Calculated properties

r²SCAN run on BaMg2Ge2O7 (Cmcm, orthorhombic) finished: volume of the conventional unit cell (Z = 4) = 729.1 Å³
PET-OMAD-S+D3(BJ) (machine-learned potential) run on WMoS2Se2 (Pm) finished: volume of the conventional unit cell (12 atoms) = 212.0 Å³